formula; space group; functional; remark; result
Mn₃Fe₃GeAs₂; P-62m; r2SCAN; -; "cell volume V (9 atoms) 128.1 Å³; volume per atom 14.23 Å³"
(H₃O)H₂OF; P2₁/m; r²SCAN+rVV10; -; "cell volume V 119.8 Å³; number of atoms in the cell 16"
La-Pt compound LaPt; Cmcm; r²SCAN+rVV10; -; "cell volume V 199.1 Å³; number of atoms in the cell 8"
Ga; Fm-3m; r2SCAN; -; "cell volume V 71.32 Å³; number of atoms in the cell 4"
copper scandium oxide (Cu₃ScO₆); C2/m; r2SCAN; -; "cell volume V 236.0 Å³; number of formula units Z 2"
Ba₂MgN₆Ge₆O₆; R-3; SevenNet-l3i5 (machine-learned potential); -; "cell volume V (hexagonal axes) 1015 Å³; number of formula units Z 3"
TiRuRhAl; F-43m; r2SCAN; -; "cell volume V 221.2 Å³; number of atoms in the cell 16"
rubidium copper silicide (RbCu₂Si); P6₃/mmc; r2SCAN; -; "cell volume V 183.3 Å³; number of atoms in the cell 8"
Ti₄InO₂S; P-6m2; r2SCAN; -; cell volume V (Z = 1) 107.4 Å³
BaCaMg4P4; Cmme; PBEsol; -; "cell volume V 887.3 Å³; number of atoms in the cell 40"
La₈AsP₂NS₃; C2/m; PBEsol; -; "cell volume V 800.9 Å³; number of atoms in the cell 30"
CuAlAsCl; R3m; PET-OMat-S (machine-learned potential); -; cell volume V (hexagonal axes, 12 atoms) 268.7 Å³
fülöppite Pb₃Sb₈S₁₅; -; r²SCAN+rVV10; -; cell volume V (Z = 4) 2698 Å³
La₄SbP₂Se; P2/m; r²SCAN+rVV10; -; "cell volume V 235.8 Å³; number of formula units Z 1; volume per atom 29.47 Å³"
vanadium rhodium antimonide (VRhSb); F-43m; SevenNet-0 (machine-learned potential); -; "cell volume V 224.5 Å³; number of atoms in the cell 12; volume per atom 18.71 Å³"
rubidium lanthanum iodide (Rb₃LaI₆); R3; r2SCAN; -; "cell volume V (hexagonal axes, 30 atoms) 1626 Å³; volume per atom 54.20 Å³"
LaVO3; Pnma; r2SCAN; not the ground state; "cell volume V 241.5 Å³; number of atoms in the cell 20"
potassium niobium tungsten oxide (KNbWO₆); Ima2; r2SCAN; -; "cell volume V 562.7 Å³; number of formula units Z 4; volume per atom 15.63 Å³"
palladium tin bismuth phosphide (Pd₇SnBi₂P₂); I4/mmm; r2SCAN; -; "cell volume V 459.4 Å³; number of atoms in the cell 24; volume per atom 19.14 Å³"
gallium zirconium nitride (GaZr₄N₃); P6₃/mmc; r2SCAN; -; cell volume V (16 atoms) 225.1 Å³
Y-Cu-Sn compound Y₃Cu₄Sn₄; Immm; r²SCAN+rVV10; -; cell volume V (Z = 2) 446.8 Å³
La-Ce compound La₃Ce; Pm-3m; r²SCAN+SOC; -; cell volume V (4 atoms) 136.4 Å³
Cu-Ag compound CuAg; I4₁/amd; HSE06; -; cell volume V (Z = 4) 119.8 Å³
HeY₂Si₂O₇; C2; r2SCAN; -; cell volume V (24 atoms) 291.6 Å³